Simulation summary

orthorhombic TaCuSi (Pnma) by r²SCAN -> colour parameter L* 75, a* -1, CIELAB b* (+ yellow, − blue) 0.00, CIE 1976 a,b chroma 1
orthorhombic BaY4S6 (Cmcm) by r²SCAN -> colour parameter L* 41, a* 5, CIELAB b* (+ yellow, − blue) -8, CIE 1976 a,b chroma 10
tetragonal SrPt2Cd4 (P42/mnm) by r²SCAN -> colour parameter L* 81, a* 6, CIELAB b* (+ yellow, − blue) 5, CIE 1976 a,b chroma 8
tetragonal Sc4MgPd3 (P4/mmm) by r²SCAN -> colour parameter L* 68, a* 4, CIELAB b* (+ yellow, − blue) 5, CIE 1976 a,b chroma 7
Heusler Co2MnGe by r²SCAN -> colour parameter L* 72, CIELAB b* (+ yellow, − blue) -9, CIE 1976 a,b chroma 9
trigonal ZrCu2As2 (P-3m1) by r²SCAN -> colour parameter L* 74, a* -2, CIELAB b* (+ yellow, − blue) -3, CIE 1976 a,b chroma 4
tetragonal Zr6RuIr (I4/mmm) by r²SCAN -> colour parameter L* 81, a* -1, CIELAB b* (+ yellow, − blue) 3, CIE 1976 a,b chroma 4
tetragonal Mg8ZnIn5 (I-4) by r²SCAN -> colour parameter L* 94, a* 0.00, CIELAB b* (+ yellow, − blue) 0.00, CIE 1976 a,b chroma 0.00
La3Ru8B6 (Fmmm) by r²SCAN -> colour parameter L* 72, a* 2, CIELAB b* (+ yellow, − blue) -2, CIE 1976 a,b chroma 3
tetragonal La5Ag (P4/mmm) by r²SCAN -> colour parameter L* 83, a* 1, CIELAB b* (+ yellow, − blue) -2, CIE 1976 a,b chroma 3
tetragonal MgCo2NiC (P4/mmm) by r²SCAN -> colour parameter L* 78, a* 0.00, CIELAB b* (+ yellow, − blue) 8, CIE 1976 a,b chroma 8
MoIr5Ga4 (P4/mmm) by r²SCAN -> colour parameter L* 77, a* 5, CIELAB b* (+ yellow, − blue) 3, CIE 1976 a,b chroma 5